Simulation summary

ZnPtTeO6 (P42nm); DFT-r2SCAN; max. polar LO freq. 774 cm⁻¹
CuCo4InSe8 (F-43m); DFT-r2SCAN; max. polar LO freq. 294 cm⁻¹
wurtzite AlSb; r2SCAN and r2SCAN+rVV10; max. polar LO freq. 337 cm⁻¹ [experiment: AlSb (F-43m): zone-centre LO phonon 344 cm⁻¹]
CoMn2O6 (C2/m); r2SCAN+U+rVV10 and HSE06; max. polar LO freq. 724 cm⁻¹
Pb2CdUO6 (P21/c); DFT-r2SCAN; max. polar LO freq. 645 cm⁻¹
Cs4In2S5 (P-1); r2SCAN and r2SCAN+rVV10; max. polar LO freq. 360 cm⁻¹
cubic spinel Zn2GeO4 (Fd-3m); DFT-r2SCAN; max. polar LO freq. 753 cm⁻¹
CuGaAlO4 (P4122); r2SCAN and HSE06; max. polar LO freq. 802 cm⁻¹
Mg30ZnNiO32 (P4/mmm); r2SCAN+U and HSE06; max. polar LO freq. 714 cm⁻¹
FeGaF6 (R-3); r2SCAN+U and HSE06; max. polar LO freq. 669 cm⁻¹
La3NTe3 (C2/m); r2SCAN and r2SCAN+rVV10; max. polar LO freq. 503 cm⁻¹
Cu2V2O7 (Fdd2); PBEsol+U; max. polar LO freq. 999 cm⁻¹
La3AuSnS7 (P63); DFT-r2SCAN; max. polar LO freq. 396 cm⁻¹
Ag(O2)F (C2221); r2SCAN and HSE06; max. polar LO freq. 1329 cm⁻¹
cubic perovskite KUO3; r2SCAN+U and HSE06; max. polar LO freq. 743 cm⁻¹
SiAsS (P-1); r2SCAN and r2SCAN+rVV10; max. polar LO freq. 550 cm⁻¹